Simulation summary

At the r2SCAN level, HfMnFe4 (F-43m) shows a magnetic moment of 1.92 μB per atom.
According to PET-OMat-S (machine-learned potential), orthorhombic NbIr2Co (Cmcm, No. 63) has a lowest optical phonon at the zone centre (negative if imaginary) of 80.72 cm⁻¹.
At the r²SCAN+rVV10 level, monoclinic AgGe2AsSe6 (C2/c, No. 15) (remark: without LO-TO splitting) shows a highest zone-center phonon of 285 cm⁻¹.
According to PET-OMat-S (machine-learned potential), cubic LiVPtZn (F-43m, No. 216) (keeping the LiNbPtZn lattice) has a bulk modulus of 80 GPa.
According to r²SCAN+U, SrCrVO5 (C2/c) has a formation energy of -2.69 eV per atom.
According to r²SCAN+rVV10, the Ag(001)–HfO2(210) (polar orthorhombic hafnia type) interface (remark: this method failed a lab check: a work of adhesion's change between two substrates) has a work of separation of 0.920 J/m², a work of adhesion (at most twice the metal's surface energy) of 0.915 J/m² and a contact angle of 107 degrees.
According to r2SCAN, orthorhombic Ti3SnO8 (Immm, No. 71) (remark: has imaginary modes; without LO-TO splitting) has a highest zone-center phonon of 795 cm⁻¹.
At the r2SCAN level, Sr2NiZn3Ga4 (P-4m2) shows a colour CIELAB (L*) of 80, a colour CIELAB (a*) of 7, a colour CIELAB (b*) of 3 and a colour CIELAB (C*) of 7.
At the r2SCAN level, triclinic PaPu2O8 (P1, No. 1) shows a magnetisation of 0.33 T.
At the r2SCAN level, monoclinic Al3O4F (Cc, No. 9) shows a calculated least direct gap of 6.36 eV.
According to r2SCAN, Tl3DyAs2O6 (P-3m1) has a nearest neighbours (As–O) of 1.77 Å, a nearest neighbours (Dy–O) of 2.26 Å and a nearest neighbours (Tl–O) of 2.97 Å.
At the r²SCAN with spin–orbit coupling level, electrons in BaCa(CO3)2 (P321) shows a highest power factor over relaxation time (300 K) of 4.1 ×10¹⁰ W/(m K² s), a highest power factor over relaxation time (600 K) of 11 ×10¹⁰ W/(m K² s) and a highest power factor over relaxation time (900 K) of 16 ×10¹⁰ W/(m K² s).
At the r²SCAN+rVV10 level, rhombohedral YbOCl (R-3m, No. 166) shows a gap slope with pressure of -9.4 meV/GPa, a calculated gap slope with log volume of 0.34 eV, a calculated least direct gap slope with log volume of 0.37 eV, a log moment slope with log volume of 0.01 and a hydrostatic bulk modulus of 35.7 GPa.
At the PET-MAD-S 1.6 (machine-learned potential) level, orthorhombic Ta2WCB2 (Amm2, No. 38) (remark: doubtful: it relaxed to a cell whose proportions differ from the given one's by over 8%) shows a shear modulus (Hill average) of 103.0 GPa, a Young's modulus (Hill average) of 267.9 GPa, a Poisson's ratio (Hill average) of 0.301, a longitudinal speed of sound in a polycrystal of 5.197 km/s, a transverse speed of sound in a polycrystal of 2.773 km/s and an elastic Debye temperature of 403.1 K.
According to r²SCAN+rVV10, the (10-2) surface plane of triclinic C14H20CoCuN4O12 (P-1, No. 2) (a half layer of H2O2 termination above H) has a surface energy of 0.23 J/m².
According to r2SCAN, tetragonal Sc2Pd2Ag (P4/mbm, No. 127) has an absorption of a small sphere in water (400 to 700 nm) of 22 μm²/μm³ and an absorption of a small sphere in water (700 to 1350 nm) of 6.6 μm²/μm³.
According to r²SCAN+rVV10, KLaHg2Cl8 (P-1) has a field gradient Vzz (K) of -1.45 ×10²¹ V/m², a field gradient's asymmetry (K) of 0.71, a quadrupole coupling size (K) of 2.11 MHz, a highest NQR line (K) of 1.14 MHz, a field gradient Vzz (La) of 12.4 ×10²¹ V/m² and a field gradient's asymmetry (La) of 0.20.
According to r2SCAN, monoclinic ZrSnSi2CGe3 (Cm, No. 8) has a lowest optical phonon at the zone centre (negative if imaginary) of 53.37 cm⁻¹.
At the r2SCAN level, orthorhombic KBF4 shows a strongest infrared line of 1018 cm-1, a strongest infrared line's intensity of 609 km/mol, a total infrared intensity of 2009 km/mol and a highest polar longitudinal frequency of 1180 cm-1.
At the r2SCAN level, tetragonal Ca2Au5Sn (I4mm, No. 107) shows a resistivity times mean free path along worst axis of 21.4 ×10⁻¹⁶ Ω m².
According to r²SCAN+rVV10, triclinic C4H10CaN2O5 (P-1, No. 2) has a gap slope with pressure of -48.5 meV/GPa, a calculated gap slope with log volume of 1.12 eV, a calculated least direct gap slope with log volume of 1.08 eV and a hydrostatic bulk modulus of 23.0 GPa.
According to r²SCAN with HSE06 band edges, F on O's site in SrZr6O2F22 (P63mc) (site 2b at 1/3 2/3 0.35, in the growth that favours it most) (remark: further charges may be stable; The perfect crystal gains by a distortion that a defect or a carrier set off in another calculation, so it is probably unstable at 0 K, and these numbers are for the undistorted form) has a formation energy with Fermi level in mid gap of -2.25 eV.
According to r²SCAN+rVV10 shifted to the HSE06 gap, tetragonal Tl4GaBr5 (I4/mmm, No. 139) has a refractive index at long wavelengths of 2.25, an electronic permittivity of 5.07, a refractive index at 589 nm of 2.41, a birefringence at long wavelengths of 0.014, a birefringence at 589 nm of 0.017 and an onset of direct absorption at 1 per μm of 2.57 eV.
According to the study of doping limits (r²SCAN, against HSE06's band edges), orthorhombic InGa2N3 (Cmc2_1, No. 36) has a n-type doping limit below the conduction-band bottom of -1.40 eV and a p-type doping limit above the valence-band top of 0.07 eV.